DFT results

| Formula | Symmetry | Functional | Remark | Result | measured |
|---|---|---|---|---|---|
| MoSnMgO6 | #102 | r2SCAN | - | energy above the hull (EAH) 110 meV atom⁻¹; E_coh per atom 5.25 eV atom⁻¹; ρ 5.45 g/cm3; ΔEf with SOC -2.172 eV atom⁻¹ | - |
| SnHfBa2O6 | #225 | r2SCAN | - | energy above the hull (EAH) 0.0 meV atom⁻¹; E_coh per atom 6.15 eV atom⁻¹; ρ 7.75 g/cm3; ΔEf with SOC -3.074 eV atom⁻¹ | - |
| C21H16NOP | #2 | r2SCAN+rVV10 | - | energy above the hull (EAH) 197 meV atom⁻¹; E_coh per atom 5.30 eV atom⁻¹; ρ 1.36 g/cm3 | - |
| CuRhMg2Ba4 | #187 | r2SCAN+rVV10 | - | energy above the hull (EAH) 111 meV atom⁻¹; E_coh per atom 2.87 eV atom⁻¹; ρ 3.97 g/cm3 | - |
| RbIO4 | I41/a | r2SCAN | - | energy above the hull (EAH) 93 meV atom⁻¹; E_coh per atom 2.98 eV atom⁻¹; ρ 4.02 g/cm3; ΔEf with SOC -0.737 eV atom⁻¹ | density 3.918 g/cm³ (tetragonal H0_4) |
| Ti2Mg2CaO7 | #36 | r2SCAN | - | energy above the hull (EAH) 51 meV atom⁻¹; E_coh per atom 6.13 eV atom⁻¹; ρ 3.86 g/cm3 | - |
| MgCu2GeSe4 | #121 | r2SCAN | - | energy above the hull (EAH) 18 meV atom⁻¹; E_coh per atom 3.52 eV atom⁻¹; ρ 4.96 g/cm3 | - |
| Na3NdTb2S6 | C2/m | r2SCAN | 4f levels left out | energy above the hull (EAH) 3 meV atom⁻¹; ρ 4.28 g/cm3 | - |
| C22H18Cu4I4N4S2 | #2 | r2SCAN+rVV10 | - | energy above the hull (EAH) 238 meV atom⁻¹; E_coh per atom 4.82 eV atom⁻¹; ρ 2.79 g/cm3; ΔEf with SOC -0.019 eV atom⁻¹ | - |
| RhPdLa2O6 | #12 | r2SCAN | - | energy above the hull (EAH) 71 meV atom⁻¹; E_coh per atom 5.69 eV atom⁻¹; ρ 7.25 g/cm3 | - |
| Sr2H3Cl | P-3m1 | r2SCAN | - | energy above the hull (EAH) 17 meV atom⁻¹; E_coh per atom 3.21 eV atom⁻¹; ρ 3.49 g/cm3 | - |
| Al2AuCuO4 | #187 | r2SCAN | - | energy above the hull (EAH) 77 meV atom⁻¹; E_coh per atom 5.42 eV atom⁻¹; ρ 7.46 g/cm3; ΔEf with SOC -2.183 eV atom⁻¹ | - |
| KC2N2I | C2/m | r2SCAN+rVV10 | - | energy above the hull (EAH) 639 meV atom⁻¹; E_coh per atom 4.51 eV atom⁻¹; ρ 2.55 g/cm3; ΔEf with SOC 0.061 eV atom⁻¹ | - |
| ThPb3Tl2Te6 | #12 | r2SCAN+rVV10 | - | energy above the hull (EAH) 13 meV atom⁻¹; E_coh per atom 3.64 eV atom⁻¹; ρ 7.94 g/cm3; ΔEf with SOC -0.627 eV atom⁻¹ | - |
| C12H13N5O2 | #2 | r2SCAN+rVV10 | - | energy above the hull (EAH) 247 meV atom⁻¹; E_coh per atom 4.88 eV atom⁻¹; ρ 1.50 g/cm3 | - |
| PdRbPS4 | #140 | r2SCAN+rVV10 | - | energy above the hull (EAH) 0.0 meV atom⁻¹; E_coh per atom 3.75 eV atom⁻¹; ρ 2.91 g/cm3 | - |
| Ba2CeZrS6 | P21/c | r2SCAN+rVV10 | - | energy above the hull (EAH) 10 meV atom⁻¹; E_coh per atom 5.52 eV atom⁻¹; ρ 4.36 g/cm3 | - |
| PbCd4Te5 | Imm2 | r2SCAN+rVV10 | - | energy above the hull (EAH) 77 meV atom⁻¹; E_coh per atom 2.53 eV atom⁻¹; ρ 5.85 g/cm3; ΔEf with SOC -0.413 eV atom⁻¹ | - |
| Ca3PI3 | P21/m | r2SCAN+rVV10 | - | energy above the hull (EAH) 10 meV atom⁻¹; E_coh per atom 3.83 eV atom⁻¹; ρ 3.79 g/cm3; ΔEf with SOC -1.735 eV atom⁻¹ | - |
| UCe4S10 | #87 | r2SCAN | - | energy above the hull (EAH) 39 meV atom⁻¹; E_coh per atom 5.38 eV atom⁻¹; ρ 5.30 g/cm3; ΔEf with SOC -1.994 eV atom⁻¹ | - |
| Ga2Cu2TeS3 | #5 | r2SCAN | - | energy above the hull (EAH) 42 meV atom⁻¹; E_coh per atom 3.65 eV atom⁻¹; ρ 4.95 g/cm3; ΔEf with SOC -0.576 eV atom⁻¹ | - |
| Y4N2SeS2 | #12 | r2SCAN | - | energy above the hull (EAH) 19 meV atom⁻¹; E_coh per atom 6.01 eV atom⁻¹; ρ 4.44 g/cm3 | - |
| C8H24N4P4 | #88 | r2SCAN+rVV10 | - | energy above the hull (EAH) 15 meV atom⁻¹; E_coh per atom 4.04 eV atom⁻¹; ρ 1.32 g/cm3 | - |
| OsHCl6 | P-1 | r2SCAN+rVV10 | - | energy above the hull (EAH) 23 meV atom⁻¹; E_coh per atom 2.99 eV atom⁻¹; ρ 3.77 g/cm3; ΔEf with SOC -0.643 eV atom⁻¹ | - |
| Rb6OSI2 | #225 | r2SCAN+rVV10 | - | energy above the hull (EAH) 61 meV atom⁻¹; E_coh per atom 2.74 eV atom⁻¹; ρ 3.38 g/cm3; ΔEf with SOC -1.349 eV atom⁻¹ | - |
| SnInNaF6 | #102 | r2SCAN | - | energy above the hull (EAH) 52 meV atom⁻¹; E_coh per atom 4.02 eV atom⁻¹; ρ 4.28 g/cm3; ΔEf with SOC -2.681 eV atom⁻¹ | - |
| MgICl | #12 | r2SCAN+rVV10 | - | energy above the hull (EAH) 21 meV atom⁻¹; E_coh per atom 3.23 eV atom⁻¹; ρ 3.65 g/cm3; ΔEf with SOC -1.695 eV atom⁻¹ | - |
| PbRb2Te2 | #14 | r2SCAN+rVV10 | - | energy above the hull (EAH) 31 meV atom⁻¹; E_coh per atom 2.86 eV atom⁻¹; ρ 4.67 g/cm3; ΔEf with SOC -0.883 eV atom⁻¹ | - |
| SnGa2O4 | #40 | r2SCAN | - | energy above the hull (EAH) 69 meV atom⁻¹; E_coh per atom 4.72 eV atom⁻¹; ρ 5.12 g/cm3; ΔEf with SOC -1.818 eV atom⁻¹ | - |
| Mn3ClF5 | Cmmm | r2SCAN+U | - | energy above the hull (EAH) 37 meV atom⁻¹; ρ 3.79 g/cm3 | - |
| Ba4CoNbO8 | Cmmm | r2SCAN+U | - | energy above the hull (EAH) 0.0 meV atom⁻¹; ρ 6.21 g/cm3 | - |
| NiLiAsO4 | #74 | r2SCAN+U | - | energy above the hull (EAH) 2 meV atom⁻¹; ρ 5.03 g/cm3 | - |